| Crystal | Theory | Interlayer distance at the interface [angstrom] |
|---|---|---|
| Sn(100) on a sinoite-structured Si2N2O(110) substrate | r2SCAN+rVV10 | 2.30 |
| TiN(001) on a Si3N4(0001) (α-silicon nitride type) substrate | r2SCAN+rVV10 | 2.13 |